formula & space group & case & theory & result \\
\hline
monoclinic ordered SnCdSe$_{1.5}$Te$_{0.5}$ & C2/m & under an applied pressure of 0.5 GPa & DFT-LDA & computed band gap 0.00 eV \\
monoclinic CaKBrI$_2$ & P2$_1$/m & - & r2SCAN meta-GGA & volume 41.9 Å³ per atom \\
cubic Sr$_4$H$_5$F$_3$ & P-43m & - & HSE06+BSE & binding energy of the lowest direct exciton 1.166 eV; energy of the lowest bright exciton 3.224 eV; refractive index at 589 nm with excitons 1.910 \\
orthorhombic CuNi$_6$Fe$_5$ & Cmmm & - & r2SCAN with spin–orbit coupling & orbital moments (spins along b, Cu) 0.007 μB; orbital moments (spins along a, Cu) 0.005 μB \\
triclinic EuLiAs$_2$O$_7$ & P1 & - & r2SCAN shifted to the HSE06 gap & onset of direct absorption at 1 per μm 3.88 eV; computed onset above band gap 0.06 eV; onset of direct absorption at 10 per μm 8.30 eV; direct absorption at 589 nm 0.00 per μm; efficiency of an ideal solar cell 0.5 μm thick by direct absorption 0.1 % \\
orthorhombic AlCrHf & Imma & - & r2SCAN meta-GGA & formation energy -0.27 eV per atom \\
VFeCo4Ga2 & R-3m & - & r2SCAN meta-GGA & nearest neighbours (Co–Ga) 2.43 Å; nearest neighbours (V–Co) 2.45 Å; nearest neighbours (Fe–Co) 2.48 Å \\
tetragonal AgIrY$_2$C & P4/mmm & iridium-193 Mössbauer spectra & r2SCAN meta-GGA & isomer shift against Ir metal (Ir) 1.35 mm/s \\